DFT results

The O<sub>i</sub> defect in orthorhombic Ho<sub>3</sub>CoO<sub>6</sub> (Cmc2<sub>1</sub>) was studied in r2SCAN+U (remark: 4f moments left out), where its lattice volume expansion due to a single oxygen interstitial equals 9.2 Å3, its O-induced change in net cell magnetic moment (one atom added) equals 0.00 Bohr magnetons and its abs(ΔV) for one added O atom equals 9.19 Å3.